DFT results

Compound, Symmetry, Functional, Result
zirconium diboride/indium phosphide (100) contact, -, r²SCAN, interface energy 1.48 J/m²
Pd6Zn2Si, P-62m, r²SCAN, field gradient Vzz (Zn) 4.03 ×10²¹ V/m²; field gradient's asymmetry (Zn) 0.00; quadrupole coupling size (Zn) 11.9 MHz; highest NQR line (Zn) 3.57 MHz; field gradient Vzz (Si) 0.87 ×10²¹ V/m²; field gradient's asymmetry (Si) 0.00